Calculations on LiHgBiF₆ (P3) with SCAN+rVV10 yield a volume per atom of 12.0 Å^3/atom. With r2SCAN, we obtain for SrYSi₄N₇ (P6₃mc) an incompressibility of 185 GPa. Calculations on C on O's site in hexagonal La2O3 (P-3m1) with HSE06 (remark: the host may rearrange around C_O(+6); C_O(+6) may not be converged; shallow levels aren't counted) yield a highest thermodynamically stable charge state of 6 e. Calculations on NbIrSe₄ (Pmn2₁) with r²SCAN+rVV10 shifted to the HSE06 gap yield a refractive index na at 589 nm of 4.46, a refractive index nb at 589 nm of 4.04 and a refractive index at 589 nm for light polarized along c of 3.56. Calculations on AgMg2InSe4 (Pmn21) with r²SCAN+rVV10 yield a magnetization M of 0.00 Bohr magnetons per atom. Calculations on Sr₃PtGa₁₀O₂₀ (C2/m) with HSE06 yield a theoretical Eg of 3.78 eV. Calculations on a thin (110)-oriented layer of Sc₂RuSn (thickness: approx. 9 Å, indexing: ordered cell) with HSE06 yield a work function of 3.94 eV. With r²SCAN+U and HSE06, we obtain for olivine-type CaCoGeO₄ a static dielectric constant ε0 of 7.8. With r²SCAN+rVV10, we obtain for VSbP (I4/mmm) a heat of formation of -0.37 eV/atom. With PBEsol, we obtain for SnIrF₆ (R3̄) a heat of formation of -1.76 eV/atom. Calculations on Si on the Ge site complexed with Al on the Ge site in rutile GeO₂ (P4₂/mnm) with PBE0 yield a pair binding energy (Al_Ge× + Si_Ge× → (Al_Ge–Si_Ge)×, > 0 is attractive) of 0.17 eV and a pair binding energy (Al_Ge′ + Si_Ge× → (Al_Ge–Si_Ge)′, > 0 is attractive) of 0.00 eV. With r²SCAN+rVV10, we obtain for Hg₂As₃Br (C2/c) a shear elastic modulus of 20.2 GPa, an E of 53.0 GPa, a Poisson's ratio of 0.31, a mass per unit volume of 7.68 g cm⁻³, a hydrostatic bulk modulus of 45.3 GPa and a universal anisotropy factor AU of 1.4. With r²SCAN + SOC, we obtain for free holes in Ba₃Rh(CN)₃ (P6₃/m) (remark: The undoped crystal's own electrons and holes change the coefficient by 10 μV/K or more up to 10¹⁹ per cm³ at 600 K and up to 10²⁰ at 900 K, and the second set's often at heavier doping and lower temperature too. Those values, of which some even have their sign reversed, hang on the gap, and on giving electrons and holes the same relaxation time. r2SCAN usually makes a gap too narrow. HSE06 gives these bands a gap of 0.97 eV) a Seebeck coefficient α for a doping density of 1e+18/cm³ at 900 K of -114 uV/K, a Seebeck coefficient α for a doping density of 1e+19/cm³ at 900 K of 79 uV/K, a Seebeck coefficient α for a doping density of 1e+20/cm³ at 900 K of 337 uV/K and a Seebeck coefficient α for a doping density of 1e+21/cm³ at 900 K of 151 uV/K. Calculations on Mn₂CoSn (Imm2) (for T = 600 K) with r2SCAN yield a force from third-order IFCs as % of that from second-order IFCs at classical thermal displacements of 23, a % of heat-carrying phonon scattering from 4ph processes of 9 and a Wigner coherence term as a percentage of total κL of 12. With r2SCAN, we obtain for Pd3GaBi2 (Cmc21) an unscreened plasma energy of the conduction electrons of 3.59 eV, a lowest plasmon energy of 11.11 eV, a −Re(ε)/Im(ε) at a wavelength of 633 nm of 0.45, a solar absorptance of an opaque sample of 33 %, a fraction of daylight transmitted by a 10-nm-thick film of 24 % and a width of the energy range where the principal components of Re ε differ in sign of 0.00 eV. With PBEsol, we obtain for Cs₈NaAu₆ (R3̄) a volume per atom of 41.2 Å^3/atom. Calculations on melt-quenched amorphous Al₀.₄₁Si₀.₃₂Ba₀.₂₇O₁.₁₂₈N₀.₂₆₅ with r²SCAN+rVV10 (remark: a learned potential made the glass) yield a mass density ρm of 3.727 g cm⁻³, an E of 83.600 GPa, an average number of nearest neighbors per cation of 4.964, an average bond distance of 2.182 Å and a formation energy per atom of -2.810 eV/atom. With r2SCAN, we obtain for Ti₈BiSb₂ (C2/m) a n(Sb 5s) per atom summed over filled states of 1.6, a centre of gravity of the occupied Sb 5s states with respect to the Fermi energy of -10.39 eV, a n(Sb 5p) per atom summed over filled states of 3.8 and a centre of gravity of the occupied Sb 5p states with respect to the Fermi energy of -3.77 eV. Calculations on a (112)-oriented La₂NiIr₂ surface (Immm) with RPA, on RPBE's structures yield a CO adsorption energy (RPA) of -2.47 eV. With r2SCAN, we obtain for RbCuMnS₂ (I4̄m2) a volume per atom of 21.4 Å^3/atom. With r²SCAN+rVV10, we obtain for Na₄SiSe₄ (Pnma) a rate of change of the band gap with pressure of 80.1 meV/GPa, a theoretical band gap volume deformation potential of -1.78 eV, a theoretical direct-gap volume deformation potential aV of -1.78 eV and a hydrostatic bulk modulus of 22.2 GPa. With r2SCAN, we obtain for Ca3PdP2 (Pnma) a volume per atom of 22.6 Å^3/atom. With r2SCAN, we obtain for Ca₄In₂N (I4₁/amd) a n(In 5s) per atom summed over filled states of 1.5, a centre of gravity of the occupied In 5s states with respect to the Fermi energy of -5.18 eV, a n(In 5p) per atom summed over filled states of 3.0, a centre of gravity of the occupied In 5p states with respect to the Fermi energy of -1.28 eV, a n(N 2p) per atom summed over filled states of 4.9 and a centre of gravity of the occupied N 2p states with respect to the Fermi energy of -2.22 eV. Calculations on conduction-band electrons in orthorhombic GeS₂ (Fdd2) with r²SCAN + SOC yield a Seebeck coefficient α for a doping density of 1e+18/cm³ at 600 K of -700 uV/K, a Seebeck coefficient α for a doping density of 1e+19/cm³ at 600 K of -501 uV/K, a Seebeck coefficient α for a doping density of 1e+20/cm³ at 600 K of -304 uV/K and a Seebeck coefficient α for a doping density of 1e+21/cm³ at 600 K of -119 uV/K. Calculations on Ra₂AgIO₆ (Fm3̄m) with r2SCAN yield a heat of formation of -1.60 eV/atom. Calculations on Rb₂TeS₂ (Cmc2₁) with PET-OMat-S (machine-learned potential) yield a lowest zone-centre optic mode frequency (negative when imaginary) of 34.04 cm-1. Calculations on PtAu2Cu4 (I4/mmm) with rMS-RPBEl yield a heat of formation of -0.02 eV/atom. With r²SCAN+SOC, we obtain for Ta₃Ti₂ (I4/mmm) a DOS within ~0.2 eV of EF of 1.800 states/eV per atom. With r2SCAN, we obtain for Ag₂CdO₄ (I4₁/a) (for T = 600 K) a median free path ℓ of the phonons that carry heat of 14 nm, a median group velocity of heat-carrying phonons of 2.4 km/s and a median lifetime of heat-carrying phonons of 5.3 ps. With r²SCAN+rVV10, we obtain for CaFeC (P4/nmm) a monolayer thickness between outermost atomic centers of 4.75 Å, a monolayer strain on release from the crystal of -2.6 %, a bulk layer spacing d of 8.04 Å and a min. interlayer contact length of 4.12 Å. With r2SCAN, we obtain for BaPd₅Sn₃ (Cmcm) a heat of formation of -0.64 eV/atom. Calculations on Y₂RhB₆ (Pbam) with r2SCAN yield a Drude plasma frequency of 2.27 eV, a r.m.s. Fermi speed of 2.33 ×10⁵ m/s, a ρ·λ of 24.8 ×10⁻¹⁶ Ω m², a minimum plasma frequency of 2.01 eV, a maximum plasma frequency of 2.53 eV and a ρλ product along the best axis of 20.9 ×10⁻¹⁶ Ω m².